Ti<sub>2</sub>O(PO<sub>4</sub>)<sub>2</sub> (space group C2/m, monoclinic)
functional: Boltzmann equation in the hybrid HSE06
share of the lattice thermal conductivity that is tunnelling between modes at 300 K by the Boltzmann equation in HSE06: 11.62 %
ratio of the best direction's lattice thermal conductivity to the worst's at 300 K by the Boltzmann equation in HSE06: 2.21
lattice thermal conductivity in its worst direction at 300 K by the Boltzmann equation in HSE06: 3.65 W/(m K)
mean width of the phonons, as a share of their frequency, at 300 K by the Boltzmann equation in HSE06: 2.10 %
mean lattice thermal conductivity in HSE06 at 300 K: 5.38 W/(m K)

B3 ZnO
functional: Boltzmann equation in the hybrid HSE06
share of the lattice thermal conductivity that is tunnelling between modes at 300 K by the Boltzmann equation in HSE06: 0.66 %
ratio of the best direction's lattice thermal conductivity to the worst's at 300 K by the Boltzmann equation in HSE06: 1.00
lattice thermal conductivity in its worst direction at 300 K by the Boltzmann equation in HSE06: 59.58 W/(m K)
mean width of the phonons, as a share of their frequency, at 300 K by the Boltzmann equation in HSE06: 0.82 %
mean lattice thermal conductivity in HSE06 at 300 K: 59.6 W/(m K)
experiment: ZnO (P63mc): thermal conductivity = 0.6 W/(cm K)

YS<sub>2</sub> (space group C2/m, monoclinic)
functional: Boltzmann equation in the hybrid HSE06
share of the lattice thermal conductivity that is tunnelling between modes at 300 K by the Boltzmann equation in HSE06: 1.43 %
ratio of the best direction's lattice thermal conductivity to the worst's at 300 K by the Boltzmann equation in HSE06: 1.25
lattice thermal conductivity in its worst direction at 300 K by the Boltzmann equation in HSE06: 7.48 W/(m K)
mean width of the phonons, as a share of their frequency, in HSE06 at 300 K: 1.0 %
mean lattice thermal conductivity in HSE06 at 300 K: 8.25 W/(m K)